Q: What does r2SCAN + SOC give for holes in In2TeSe (P-6m2) (remark: The undoped crystal's own electrons and holes change the coefficient by 10 μV/K or more up to 10¹⁸ per cm³ at 600 K and up to 10¹⁹ at 900 K, and the second set's often at heavier doping and lower temperature too. Those values, of which some even have their sign reversed, hang on the gap, and on giving electrons and holes the same relaxation time. r2SCAN usually makes a gap too narrow. HSE06 gives these bands a gap of 0.59 eV)?
A: The thermoelectric power (TEP) at 900 K with doping of 1e+19 per cubic centimetre is 266 uV/K, the thermoelectric power (TEP) at 900 K with doping of 1e+20 per cubic centimetre is 152 uV/K and the thermoelectric power (TEP) at 900 K with doping of 1e+21 per cubic centimetre is 56 uV/K.

Task: estimate the r2SCAN+U result for the (101) surface of vanadium monoxide (Pmmn) (VO-terminated, with VO beneath, from the bulk band edges).
Answer: surface ionization potential (IP) 2.23 eV

Task: estimate the r2SCAN + SOC result for hole carriers in BeCdS₂ (I4̄2d).
Answer: highest power factor normalised by the relaxation time at 300 K with a Seebeck coefficient of magnitude no less than 100 microvolts per K 15 ×10¹⁰ W/(m K² s)

Q: What does r²SCAN give for BiHf₆Mg₂₉N₄ (P3m1)?
A: The cell volume per atom is 20.7 Å³/atom.

Task: estimate the HSE result for CuZn2AlTe4 (I-42m).
Answer: cell volume per atom 28.3 Å³/atom

Q: What does r²SCAN give for P₃YZr₂ (Immm)?
A: The intensity reflection coefficient at 450 nm is 36 %, the intensity reflection coefficient at 550 nm is 32 %, the intensity reflection coefficient at 633 nm is 30 % and the intensity reflection coefficient at 650 nm is 31 %.

Q: What does r²SCAN give for ScRh6Ir (Fm-3m)?
A: The cell volume per atom is 14.2 Å³/atom.

Q: What does r2SCAN+rVV10 give for GeHgTe (P3m1)?
A: The a is 4.189 Å, the density is 8.089 g/cc, the avg. NN distance r_NN is 2.868 Å and the average distance d_avg from Ge to the 6 nearest atoms is 2.890 Å.

Task: estimate the phonons alone in r2SCAN, at 300 K result for Nb3Be2Si2 (Immm) (spin-orbit: if heavy).
Answer: intrinsic (phonon-limited) resistivity ρ at 300 K 17.79 μΩ-cm and r2SCAN electron mean free path at 300 K, including any spin-orbit correction 10.2 nm

Q: What does r2SCAN+rVV10 give for Ca4BiNTe (Cmcm)?
A: The elastic constant C11 is 104 GPa, the elastic constant C12 is 22.7 GPa, the elastic constant C13 is 22.7 GPa, the elastic constant C22 is 103 GPa, the elastic constant C23 is 23.3 GPa and the elastic constant C33 is 103 GPa.

Task: estimate the r²SCAN result for IrOY₃ (Cmcm).
Answer: number of electrons per f.u. not assigned to any atom 0.09

Q: What does r2SCAN+rVV10 give for a BaMoO₃(100)/Au(100) junction, lattice match 2?
A: The interface separation energy is 1.46 J/m^2, the closest atomic contact across the interface is 3.55 Å and the ΔΦ (BaMoO₃ relative to Au) is -4.29 eV.

Q: What does r2SCAN+rVV10 give for La(NO3)3 (P21/c)?
A: The formation energy per atom is -1.09 eV/atom.
In the lab, La(NO3)3 (phase not stated) shows a formation enthalpy of -1.0001 eV/atom (298 K).

Q: What does HSE give for MoO₁₄S₂Sb₂ (R3̄)?
A: The calculated band gap is 3.50 eV.

Q: What does r²SCAN give for Na₂O₄PdPt (P2/m)?
A: The cell volume per atom is 12.0 Å³/atom.

Q: What does GGA-PBEsol give for AsBe₂PSr (I4mm) (remark: doubtful)?
A: The one-third of the trace of the high-frequency dielectric tensor is 13.96, the κ_l,avg (300 K) is 5.200 W/(m·K), the κ_ph(300 K) perpendicular to the c axis is 6.206 W/(m·K), the lattice thermal conductivity κ_L along c at 300 K is 3.188 W/(m·K), the isotopically pure lattice thermal conductivity κ_pure at 300 K, averaged over x, y and z is 5.212 W/(m·K) and the mean long-wavelength refractive index is 3.736.

Q: What does r2SCAN+U give for BaF₈V₂ (C2/m)?
A: The V quadrupolar coupling magnitude is 10.8 MHz and the highest NQR transition frequency for V is 2.29 MHz.

Task: estimate the r²SCAN result for GeLa₂PPd₂ (P6̄m2).
Answer: cell volume per atom 22.1 Å³/atom

Q: What does HSE give for the (112̄0) surface of ordered KPbAs₀.₅Sb₀.₅ (P3m1) (4.4 Å film)?
A: The surface electron affinity is 1.65 eV.

Task: estimate the PET-OMat-S (machine-learned potential) result for Ti5CuAl4 (P4/mmm).
Answer: wavenumber of the lowest-lying optical phonon at the Brillouin zone centre (negative if imaginary) 79.97 cm⁻¹

Q: What does r²SCAN give for CdZn3S4 (Pmm2)?
A: The cell volume per atom is 20.9 Å³/atom.

Q: What does r2SCAN+rVV10 give for ordered Rb₀.₅K₀.₅TlBr₂ (P2/m)?
A: The average Bader volume of Rb is 28.4 Å^3, the average Bader volume of K is 22.4 Å^3, the average Bader volume of Tl is 33.7 Å^3 and the average Bader volume of Br is 44.0 Å^3.

Task: estimate the MACE-MPA-0 (machine-learned potential) result for Cd₃SSeTe (Imm2).
Answer: isotropic shear modulus μ (Hill approximation) 13.75 GPa, aggregate Young's modulus Y (VRH) 37.08 GPa, Poisson's ratio from the Hill-averaged bulk and shear moduli 0.348, v_L (polycrystal) 3.380 km/s, transverse wave speed c_T in a polycrystalline solid 1.630 km/s and Debye temperature from elastic constants 174.0 K

Q: What does PBEsol with the coupling to phonons give for Au₂Hg₂Ra₅Th (P4/mmm)?
A: The γ is 38.07 mJ/(mol K²).

Q: What does r2SCAN+rVV10 shifted to the HSE06 gap give for GeS₄Sr₂ (Pnma)?
A: The index of refraction along a at a wavelength of 589 nm is 2.31, the RI at 589 nm (along b) is 2.35 and the index of refraction for c-polarized light (589 nm) is 2.28.

Task: estimate the HSE result for interstitial silver in amorphous Al₂₅Si₁₂.₅O₆₂.₅ (mean over sites) (remark: this method missed its lab check; a learned potential made the glass; HSE06 spreads holes too much in silica; only 1 of 6 sites gave a value).
Answer: vertical charge transition level above the VBM, charge +1 to +2 -1.03 eV and E_C − E_t, vertical transition +1 → +2 6.60 eV

Task: estimate the HSE06 + SOC result for defect chalcopyrite CdIn2Te4 (I-4).
Answer: intrinsic Seebeck coefficient at 900 K with DOS scattering -757 uV/K

Task: estimate the r²SCAN result for Au₂Ca₃Sb (P3̄m1).
Answer: Im ε_inter at ħω = 3 eV 9.2 and Im ε_inter at ħω = 5 eV 4.3

Q: What does r²SCAN give for Ag₄Cs₇ (C2/m)?
A: The density is 2.49 g/cc, the formation energy ΔE_cp relative to the most competing phases is 25 meV atom⁻¹, the atomization energy per atom is 1.45 eV/atom and the DOS at the Fermi level is 0.71 per eV per atom.

Q: What does r²SCAN give for AlO₆Ta₂ (P4₂/mnm)?
A: The magnitude of the Ta spin magnetic moment with spin-orbit coupling is 0.18 Bohr magnetons.

Task: estimate the r2SCAN with HSE06's shift result for amorphous Ge₁₅Se₆₆Te₁₉ (remark: a learned potential made the glass).
Answer: refractive index (1550 nm) 2.900

Q: What does r²SCAN give for BS₂Tl (R3̄m) (at 600 K)?
A: The median heat-carrier speed in the most thermally conductive direction is 1.2 km/s and the median lifetime of heat-carrying phonons along the direction of highest thermal conductivity is 0.89 ps.